First-principles data

Within OFR2, CsCl-type NiGa is found to have a cell volume of 23.68 Å³ and a number of formula units Z of 1. monoclinic Na₂Li₂NpO₅ (space group No. 8) was studied in HISS, where its unit-cell volume equals 230.6 Å³ and its number of formula units Z equals 2. monoclinic Ir₂SbP₃ (space group No. 4) was studied in r²SCAN+rVV10, where its conventional cell volume equals 203.4 Å³ and its number of formula units Z equals 2. orthorhombic Y₂Nb₃Ge₄ (space group No. 62) was studied in r2SCAN, where its unit-cell volume equals 680.4 Å³ and its number of formula units Z equals 4. tetragonal Rh₈Al (space group No. 139) was studied in PBEsol, where its unit-cell volume equals 243.7 Å³, its number of atoms in the cell equals 18 and its volume per atom equals 13.54 Å³. orthorhombic ErBiW₂O₉ (space group No. 62) was studied in r²SCAN+D3, where its volume of the unit cell (Z = 4) equals 698.9 Å³ and its volume per atom equals 13.44 Å³. Within LDA, cubic MnFe (space group No. 221) is found to have a cell volume V (2 atoms) of 20.60 Å³ and a volume per atom of 10.30 Å³. Within r²SCAN+U, EuCrO3 (space group Pnma) is found to have a cell volume V (Z = 4) of 224.0 Å³.